Calculated properties

DFT (PBEsol) gives orthorhombic Sr4InGa5Si2 [Imm2, orthorhombic] a volume of 25 A^3/atom. r2SCAN meta-GGA predicts that MnU2N3 [Immm] has a DOS at EF with SOC of 0.51 per eV per atom. HSE06 hybrid DFT gives tetragonal Hg3CdS4 [I-42m, tetragonal] a computed VBM–CBM gap of 0.8 eV. r2SCAN meta-GGA predicts that Hf3Zr2Rh2 [C2/m] has a DOS at EF with SOC of 0.96 per eV per atom and a cohesive energy Ec including the spin-orbit interaction of 6.19 eV/atom. r²SCAN+rVV10 gives orthorhombic Ba2GaZrTe5 [Cmc2_1, orthorhombic] (remark: metallic, and in good metals electrons carry most of the heat) a Pugh ratio (K/G) of 1.98, a longitudinal wave speed cL of 3.12 km/s, a transverse acoustic velocity of 1.71 km/s, an average speed of sound of 1.91 km/s, a Debye temp. of 175 K and a κL,min of 0.35 W/(m K). r2SCAN meta-GGA gives cubic Mn3SiB [Pm-3m, cubic] a net spin moment of 1.9 Bohr magnetons per atom. r2SCAN meta-GGA predicts that tetragonal La5Co2Pt [I4/mcm, tetragonal] has an average QTAIM atomic volume of La of 25.2 Å³, an average QTAIM atomic volume of Co of 21.4 Å³ and an average QTAIM atomic volume of Pt of 34.6 Å³. r2SCAN meta-GGA predicts that monoclinic La2CrVS6 [P2_1/c, monoclinic] has a Cr quadrupolar coupling constant CQ (absolute value) of 7.48 MHz, a Cr NQR frequency ν_NQR (highest line) of 3.84 MHz, a vanadium electric field gradient (Vzz) of 5.01 ×10²¹ V/m², a V quadrupolar asymmetry parameter ηQ of 0.35, a V quadrupolar coupling constant CQ (absolute value) of 6.30 MHz and a V NQR frequency ν_NQR (highest line) of 1.33 MHz.